Simulation summary

1. Pt2STe3 [C2/m]: r²SCAN+rVV10 (remark: metallic, and in good metals electrons carry most of the heat) K/μ 1.66, longitudinal speed of sound 2.47 km s⁻¹, speed of sound (transverse waves) 1.43 km s⁻¹, v_m 1.59 km s⁻¹, Debye temperature (Θ_D) 159 K, theoretical minimum κ_L 0.34 W/m·K
2. YNi3 on In2AsP(110): r²SCAN with HSE06 band edges (remark: this method failed its lab check) n-type barrier height -0.22 eV, p-type barrier height 0.97 eV
3. Ga6Mg5Sc [Immm]: r2SCAN meta-GGA bulk resistivity times mean free path along the axis where the product is largest 12.4 ×10⁻¹⁶ Ω m²
4. CeEu2Si4 [Immm]: r2SCAN meta-GGA real part ε_1 of the complex permittivity for 633 nm light 4.6, imaginary relative permittivity (2nk) at 633 nm 11